According to DFT-HSE06, As on Si's site in amorphous Si2N2O (mean over sites) (remark: this method failed its lab check in oxides; a learned potential made the glass) has a (0/+) donor level above the valence band of 1.61 eV, a (0/+) donor level below the conduction band of 3.08 eV, a (-/0) acceptor level above the valence band of 1.51 eV, a (-/0) acceptor level below the conduction band of 3.18 eV, a (-/+) transition level above the valence band of 1.56 eV and a (-/+) transition level below the conduction band of 3.13 eV. According to r²SCAN+rVV10 with HSE06 band edges, a vacancy on the Pr sublattice (V_Pr) in hexagonal PrErH2Cl4 (P-6m2) (remark: further charges may be stable; 4f levels left out) has a (-/+) transition level above the valence band of 2.20 eV, a (-/+) transition level below the conduction band of 2.80 eV, a (3-/-) transition level above the valence band of 4.62 eV and a (3-/-) transition level below the conduction band of 0.38 eV. According to r²SCAN+rVV10 with HSE06 band edges, a vacancy on the O sublattice (v_O) in monoclinic ScVTe2O8 (P21/c) (4e Wyckoff site, (x, y, z) = (0.24, 0.57, 0.86)) has a (+/2+) double donor level above the valence band of 2.55 eV and a (+/2+) double donor level below the conduction band of 1.44 eV. At the PBE0 level, a vacancy on the Y sublattice (V_Y) in cubic Y2O3 (Ia-3) (remark: the host may rearrange around v_Y(+1)) shows a (0/+) donor level above the valence band of 1.29 eV. At the DFT-HSE06 level, H in an interstitial position (H_i) in rhombohedral ZnGaAsS (R3m) shows a (-/+) transition level above the valence band of 1.23 eV and a (-/+) transition level below the conduction band of 0.69 eV. At the r²SCAN with HSE06 band edges level, Si on B's site in MgSn(BO3)2 (R-3) shows a (0/+) donor level above the valence band of 4.46 eV, a (0/+) donor level below the conduction band of 1.38 eV, a (-/0) acceptor level above the valence band of 5.65 eV and a (-/0) acceptor level below the conduction band of 0.19 eV. According to DFT-r2SCAN, a defect pair of Na at the Mg position and Li at the Mg position (Na_Mg–Li_Mg) in cubic MgO (Fm-3m) has a (-/0) acceptor level above the valence band of 0.19 eV and a (2-/-) double acceptor level above the valence band of 0.60 eV. At the DD-RSH-CAM level, F vacancy in K3(CO3)F (R-3c) shows a (0/+) donor level above the valence band of 6.06 eV, a (0/+) donor level below the conduction band of 3.19 eV, a (-/0) acceptor level above the valence band of 8.41 eV and a (-/0) acceptor level below the conduction band of 0.84 eV. According to DFT-HSE06, Tl at the Pb position (Tl_Pb) in tetragonal Pb4ZrTi3O12 (I4mm) has a (-/+) transition level above the valence band of 0.76 eV and a (-/+) transition level below the conduction band of 2.57 eV. At the r²SCAN+rVV10 with HSE06 band edges level, Nd at the Mg position (Nd_Mg) in tetragonal Mg2TeSe (I-42d) (remark: further charges may be stable; 4f levels left out) shows a (0/+) donor level above the valence band of 2.48 eV and a (0/+) donor level below the conduction band of 0.79 eV. At the DFT-HSE06 level, Zr at the La position (Zr_La) in rhombohedral La2GeI2 (R-3m) shows a (0/+) donor level above the valence band of 0.68 eV and a (0/+) donor level below the conduction band of 0.02 eV. According to DD-RSH-CAM, H in an interstitial position (H_i) in orthorhombic CsLiSO4 (Pnma) (remark: The perfect crystal gains by a distortion that a defect or a carrier set off in another calculation, so it is probably unstable at 0 K, and these numbers are for the undistorted form) has a (-/+) transition level above the valence band of 6.77 eV and a (-/+) transition level below the conduction band of 3.45 eV. At the DFT-HSE06 level, F at the S position (F_S) in tetragonal Ag2HgGeS4 (I-42m) shows a (0/+) donor level above the valence band of 1.22 eV and a (0/+) donor level below the conduction band of 0.01 eV. At the r²SCAN with HSE06 band edges level, H in an interstitial position (H_i) in hexagonal Al5C3N (P63mc) (remark: further charges may be stable) shows a (-/+) transition level above the valence band of 1.09 eV and a (-/+) transition level below the conduction band of 0.54 eV. At the DFT-HSE06 level, Te at the Sb position (Te_Sb) in monoclinic SbAs3Se6 (P21/m) shows a (-/+) transition level above the valence band of 0.44 eV and a (-/+) transition level below the conduction band of 0.50 eV. According to DFT-HSE06, As at the Te position (As_Te) in orthorhombic Cs2Te3 (Cmc21) (Wyck. 4a, frac. coords. 0 0.28 0.65) has a (0/+) donor level above the valence band of 0.08 eV and a (0/+) donor level below the conduction band of 1.09 eV. As measured, SiC (4H, P63mc) has a defect level above the valence band of 290 meV (for Ga, shallow acceptor) and a defect level above the valence band of 0.3 eV (for Ga, acceptor). According to r²SCAN with HSE06 band edges, Ga at the C position (Ga_C) in 4H-SiC (P63mc) (Wyckoff site 2b, x = 1/3, y = 2/3, z = 0.44) (remark: further charges may be stable) has a (-/0) acceptor level above the valence band of 1.81 eV and a (-/0) acceptor level below the conduction band of 1.33 eV. According to r²SCAN+rVV10 with HSE06 band edges, F at the O position (F_O) in monoclinic V2O5 (C2/m) (4i position, fractional coordinates 0.15, 0, 0.48) (remark: further charges may be stable) has a (0/+) donor level above the valence band of 2.62 eV and a (0/+) donor level below the conduction band of 0.52 eV. According to DD-RSH-CAM, F at the S position (F_S) in rhombohedral InS (R3m) (Wyck. 3a, frac. coords. 0 0 0.29) has a (-/+) transition level above the valence band of 1.55 eV and a (-/+) transition level below the conduction band of 0.47 eV. At the r²SCAN with HSE06 band edges level, N at the S position (N_S) in orthorhombic Cu2ZnGeS4 (Wyck. 2a, frac. coords. 0 0.68 0.36) (remark: further charges may be stable) shows a (-/0) acceptor level above the valence band of 0.54 eV and a (-/0) acceptor level below the conduction band of 1.23 eV. According to r²SCAN+rVV10 with HSE06 band edges, a vacancy on the Ag sublattice (V_Ag) in tetragonal AgAl3As2Te2 (P-4m2) has a (-/0) acceptor level above the valence band of 0.09 eV and a (-/0) acceptor level below the conduction band of 1.44 eV. According to r²SCAN with HSE06 band edges, C at the N position (C_N) in cubic InGa3N4 (P-43m) has a (-/0) acceptor level above the valence band of 1.25 eV and a (-/0) acceptor level below the conduction band of 0.89 eV. According to r²SCAN+rVV10 with HSE06 band edges, C at the P position (C_P) in monoclinic SrPTe3 (P21/c) has a (-/0) acceptor level above the valence band of 0.53 eV and a (-/0) acceptor level below the conduction band of 1.32 eV. At the DFT-HSE06 level, a defect pair of a vacancy on the Al sublattice and Zn at the Al position (V_Al–Zn_Al) in α-Al2O3 (remark: Zn_Al–v_Al(+2) can rearrange into a lower defect; Zn_Al–v_Al(+1) can rearrange into a lower defect; Zn_Al–v_Al can rearrange into a lower defect) shows a (+/2+) double donor level above the valence band of 0.39 eV and a (+/2+) double donor level below the conduction band of 7.72 eV. At the r²SCAN with HSE06 band edges level, Sm at the Bi position (Sm_Bi) in orthorhombic Bi2SiO5 (Cmc21) (remark: further charges may be stable; 4f levels left out) shows a (0/2+) transition level above the valence band of 0.57 eV and a (0/2+) transition level below the conduction band of 3.45 eV. According to r²SCAN+rVV10 with HSE06 band edges, a Cd antisite on the Cs site (Cd_Cs) in orthorhombic CsYCdSe3 (Cmcm) has a (-/+) transition level above the valence band of 1.54 eV and a (-/+) transition level below the conduction band of 1.60 eV. According to DFT-HSE06, Gd at the Mg position (Gd_Mg) in L-Mg2NF (remark: further charges may be stable; 4f levels left out) has a (0/+) donor level above the valence band of 3.56 eV and a (0/+) donor level below the conduction band of 0.04 eV. According to r²SCAN with HSE06 band edges, a vacancy on the Si sublattice (V_Si) in triclinic BaY2Si2O7F2 (P-1) (2i position, fractional coordinates 0.27, 0.93, 0.22) (remark: further charges may be stable) has a (4-/2-) transition level above the valence band of 3.53 eV and a (4-/2-) transition level below the conduction band of 3.40 eV. According to r²SCAN+rVV10 with HSE06 band edges, Li on Cd's site in CdIn4P4Se (R3m) has a (-/0) acceptor level above the valence band of 0.06 eV and a (-/0) acceptor level below the conduction band of 1.19 eV. At the DFT-HSE06 level, O at the P position (O_P) in monoclinic GaAl2P3 (Cc) (Wyck. 4a, frac. coords. 0.38 0.25 0.63) shows a (0/+) donor level above the valence band of 1.68 eV, a (0/+) donor level below the conduction band of 0.61 eV, a (-/0) acceptor level above the valence band of 1.75 eV and a (-/0) acceptor level below the conduction band of 0.54 eV. At the r²SCAN with HSE06 band edges level, Cl at the S position (Cl_S) in triclinic Sc2S3 (P-1) (2i position, fractional coordinates 0.35, 0.22, 0.38) shows a (0/+) donor level above the valence band of 2.19 eV and a (0/+) donor level below the conduction band of 0.04 eV. According to DD-RSH-CAM, a vacancy on the H sublattice (V_H) in cubic NaYRuH6 (F-43m) has a (0/+) donor level above the valence band of 2.59 eV, a (0/+) donor level below the conduction band of 2.48 eV, a (-/0) acceptor level above the valence band of 4.05 eV and a (-/0) acceptor level below the conduction band of 1.03 eV.